DFT results

As2 Ge3 (space group C2/m) (temperature: 300) was studied in Boltzmann equation in PET-MAD, on a structure that the potential relaxed and DFT didn't, where its mean lattice thermal conductivity κL at 300 K (BTE, machine learning potential) equals 15.23 W/(m·K), its largest eigenvalue of the κl tensor at 300 K (MLIP + BTE) equals 25.53 W/(m·K), its κL along the lowest-κ direction at 300 K (MLIP, BTE) equals 7.98 W/(m·K), its ratio of maximum to minimum directional lattice thermal conductivity at 300 K from the Boltzmann transport equation with a machine learning interatomic potential equals 3.20, its average isotopically pure lattice thermal conductivity at 300 K (BTE, machine-learning potential) equals 16.08 W/(m·K) and its average phonon broadening relative to mode frequency at 300 K from the BTE with a machine-learning force field equals 0.56 %.

Within DFT (r2SCAN), Au5 Si1 (space group P1) is found to have a heat of formation of 0.04 eV per atom.

Within r²SCAN+rVV10, F-43m AlSb(110) on I-42d CdSnP2(101) is found to have an interface separation energy of 0.96 J/m², a shortest film–substrate distance of 2.30 Å and a dipole-induced potential shift at the interface of 0.48 eV.

Within r²SCAN+rVV10, chalcopyrite CuAlS2 (space group I-42d) is found to have a rigidity modulus of 38 GPa and an E of 100 GPa.

AgAuCdSiSe4 (space group I-4) was studied in WC, where its volume per atom equals 25.0 A^3/atom.

VWCN (space group Pmn21) was studied in HSEsol, where its computed band-gap energy equals 0.00 eV.

Within r²SCAN+U, Bi1 Ni2 O10 Sr5 (space group I4/mmm) is found to have a rigidity modulus of 60.4 GPa, an E of 153 GPa, a Poisson's ratio σ of 0.27, a D_calc of 6.16 g/cm3, a hydrostatic bulk modulus of 106 GPa and an elastic anisotropy (universal index) of 0.59.

Mg substituting for Er in Er1 F1 Mo1 O4 (space group P2_1/c) was studied in r²SCAN with HSE06 band edges (remark: further charges may be stable), where its number of unpaired electrons outside 4f shells in charge state 0 equals 1 and its number of unpaired electrons outside 4f shells in charge state -1 equals 0.00.

Within r²SCAN+rVV10, melt-quenched amorphous 80.2In2O3-19.8HfO2 (mol%) (remark: a learned potential made the glass) is found to have a harmonic heat capacity at 100 K of 0.158 J g⁻¹ K⁻¹, a harmonic heat capacity at 150 K of 0.228 J g⁻¹ K⁻¹, a harmonic heat capacity at 200 K of 0.281 J g⁻¹ K⁻¹, a harmonic heat capacity at 250 K of 0.319 J g⁻¹ K⁻¹, a harmonic heat capacity at 300 K of 0.346 J g⁻¹ K⁻¹ and a harmonic heat capacity at 400 K of 0.379 J g⁻¹ K⁻¹.

Within DFT (r2SCAN), Au1 Pd14 Te1 (space group Amm2) is found to have a principal EFG component Vzz at the Te site of 10.1 ×10²¹ V/m² and a Te quadrupolar asymmetry parameter ηQ of 0.14.

Within strained cells' levels (r²SCAN, without spin-orbit coupling), Ag1 Ga1 Te4 Zn2 (space group I-42m) (temperature: 900, bands: hse06, carriers: electrons, doping: 19) is found to have a deformation potential Ξ of the conduction band of 6.9 eV.

Co1 O24 P6 V5 (space group P1) was studied in r²SCAN+U, where its conduction-band density-of-states effective mass equals 12 mₑ, its CB effective density of states at 300 K equals 1e+21 per cm³, its spacing of the two lowest conduction bands in the spin channel of the CBM equals 0.51 eV, its E_CBM(opposite spin) − E_CBM equals 0.27 eV, its hole mass equals 23 mₑ and its density-of-states mass md* for holes equals 8.5 mₑ.

Ge1 Ru2 Sc3 (space group P4/mmm) was studied in DFT (r2SCAN), where its worst-axis ρ0λ equals 32.1 ×10⁻¹⁶ Ω m².

Bi1 O2 Y2 (space group I4/mmm) (at 600 K) was studied in DFT (r2SCAN), where its force from third-order IFCs as % of that from second-order IFCs at classical thermal displacements equals 20, its percentage of the inverse lifetime of heat-carrying phonons due to four-phonon collisions equals 18 and its percentage contribution of tunneling to thermal conductivity equals 6.

Within hybrid DFT (HSE06), Zn2OSe (space group I-42d) is found to have a computed lowest direct bandgap of 1.84 eV and a computed band gap in the presence of spin-orbit coupling of 1.81 eV.

The (01-12) surface plane of Al1 Cr1 O3 (space group R-3) was studied in DFT (r2SCAN), where its surface energy equals 1.75 J/m².

Pca21 ZrO2(110) on Pm-3m RuAl(110) was studied in r²SCAN+rVV10 (remark: this method missed its lab check), where its cross-plane DC dielectric constant of the film equals 24.3.

Cu1 Hf2 Sn1 (space group P4/mmm) was studied in DFT (r2SCAN), where its bulk resistivity × MFP, basal plane equals 10.54 10⁻¹⁶ Ω m² and its out-of-plane (c-axis) ρλ product equals 13.16 10⁻¹⁶ Ω m².

Au15 Pt1 (space group P-6m2) was studied in DFT (r2SCAN), where its 400–700 nm absorption cross section per volume of a sphere in water in the small-particle limit equals 27 μm²/μm³ and its 700–1350 nm absorption cross section per volume of a sphere in water in the small-particle limit equals 2.6 μm²/μm³.

C8H12BiCu2I5N4 (space group P-1) was studied in r²SCAN+rVV10, where its average net Bader charge per Bi atom equals 1.19 e, its average net Bader charge per Cu atom equals 0.65 e, its average net Bader charge per C atom equals 0.51 e, its average net Bader charge per N atom equals -1.39 e, its average net Bader charge per H atom equals 0.11 e and its average net Bader charge per I atom equals -0.46 e.

Within r²SCAN+U, Pb2CoPoO6 (space group P-1) is found to have a distance to the convex hull of 141 meV atom⁻¹, a D_calc of 9.45 g/cm3 and a formation energy E_f calculated with spin–orbit coupling (SOC) of -0.966 eV per atom.

Eu2 Ge1 Se4 (space group P2_1/m) was studied in r²SCAN+rVV10 shifted to the HSE06 gap, where its refractive index at 589 nm for light polarized along c equals 2.30, its RI at 589 nm (along b) equals 2.32 and its refractive index at 589 nm normal to the bc plane equals 2.75.

Within DFT (r2SCAN), Ba3 In2 Zn9 (space group Immm) is found to have an average QTAIM atomic volume of Ba of 26.5 Å³, an average QTAIM atomic volume of Zn of 21.8 Å³ and an average QTAIM atomic volume of In of 25.6 Å³.

Interstitial Sr in SrWO4 (space group P4/nbm) was studied in DD-RSH-CAM (remark: further charges may be stable), where its (+2/+1) thermodynamic transition level above the valence band edge equals 5.12 eV and its (+2/+1) thermodynamic transition level below the conduction band edge equals 2.01 eV.

Within DFT (r2SCAN), Ge5 Pb3 Se2 Te6 (space group Cm) (-0.5% uniaxial strain along [100]) is found to have a volume per atom of 29.7 A^3/atom.

Ir1 O12 W3 Y1 (space group R-3) (start: HSE06) was studied in G0W0@HSE06, where its lowest direct QP gap from one-shot GW starting from HSE06 equals 4.81 eV and its excess of the smallest direct quasiparticle bandgap over the fundamental one in one-shot GW from HSE06 equals 0.02 eV.

Bi4MnS7 (space group C2/m) was studied in DFT (r2SCAN), where its C44 equals 10.4 GPa, its C55 equals 23.8 GPa, its C66 equals 37.3 GPa, its C15 equals -1.5 GPa, its C25 equals 1.7 GPa and its C35 equals 2.3 GPa.

Within DFT (r2SCAN), CmTaO4 (space group P2/c) is found to have an electron mass 8° off the [10−1] direction of 1.4 mₑ, an electron effective mass along the b axis of 3.5 mₑ and an electron mass 10° off the [101] direction of 8.6 mₑ.

Within DFT (r2SCAN), melt-quenched amorphous Ge35Se35Te30 (remark: a learned potential made the glass) is found to have a static relative permittivity of 15.421.

gold(111) [Fm-3m] on top of magnesium hydride (101) [P4_2/mnm] was studied in r²SCAN+rVV10 with HSE06 band edges (remark: this method failed a lab check: a barrier's change between two metals on one substrate), where its barrier height ΦBn equals 1.85 eV and its barrier height ΦBp equals 3.03 eV.

Within DFT (r2SCAN), Ca8PdPt5 (space group I-4) is found to have a nearest-neighbour bond length d(Ca–Pt) of 2.89 Å and a nearest-neighbour bond length d(Ca–Pd) of 2.91 Å.

Ga1 La1 Sn1 Y1 (space group Amm2) was studied in hybrid DFT (HSE06), where its bulk modulus B equals 64 GPa.